[r2SCAN meta-GGA] Si₀.₇₅Ge₀.₂₅/Si(001) heterojunction with S on an interfacial Ge or Si site, 1.69×10¹⁴ cm⁻² (remark: the alloy is an ordered stand-in): energy for Ge-site substitution in the second Si₀.₇₅Ge₀.₂₅ atomic layer with respect to the main interfacial site = 0.00 eV, energy for Si-site substitution in the Si₀.₇₅Ge₀.₂₅ interior with respect to the main interfacial site = 0.09 eV, energy for Ge-site substitution in the Si₀.₇₅Ge₀.₂₅ interior with respect to the main interfacial site = -0.01 eV
[HSE06 hybrid DFT] magnesium substituting for gallium at the Pt(311)/GaN(101̄0) interface, 2.02×10¹⁴ cm⁻² (remark: an idealized interface; the same calculation in r2SCAN failed its lab check on Si and Ge): energy for Ga-site substitution in the GaN interior with respect to the main interfacial site = 1.76 eV, ΔE vs. main interface site (Ga site, 3rd atomic layer of GaN) = 0.97 eV, site energy w.r.t. the main interface site (substituting for Ga, 1st GaN atomic layer) = 0.00 eV
[r2SCAN meta-GGA] B in place of Ge at the interface of PdGe(001) on Ge(111), 1.2×10¹⁴ per cm² (remark: an idealized interface; this method failed its lab check): total energy with the impurity replacing Ge in the interior of Ge minus that with it at the main interface site = 0.40 eV, energy for Ge-site substitution in the sixth atomic plane of Ge with respect to the main interfacial site = 0.31 eV, dopant energy on the Ge lattice site in the third Ge atomic layer from the interface, relative to the primary interface site = 0.15 eV, energy for Ge-site substitution in the second atomic layer of Ge with respect to the main interfacial site = 0.04 eV, relative energy when substituting for Ge in the first Ge atomic layer (main interface site = 0) = 0.00 eV, energy for Ge-site substitution in the PdGe interior with respect to the main interfacial site = 0.95 eV
[HSE06 hybrid DFT] Si₀.₅Ge₀.₅/Si(111) heterojunction with N on an interfacial Ge or Si site, 1.95×10¹⁴ cm⁻² (remark: another sort of site lies lower; the alloy is an ordered stand-in): total energy with the impurity replacing Si in the interior of Si minus that with it at the main interface site = 0.18 eV, relative energy of the interface interstitial (main interface site as zero) = -0.20 eV, site energy w.r.t. the main interface site (substituting for Si, 1st Si₀.₅Ge₀.₅ atomic layer) = 0.01 eV, site energy w.r.t. the main interface site (substituting for Ge, 1st Si₀.₅Ge₀.₅ atomic layer) = 0.00 eV, energy for Ge-site substitution in the Si₀.₅Ge₀.₅ interior with respect to the main interfacial site = 0.30 eV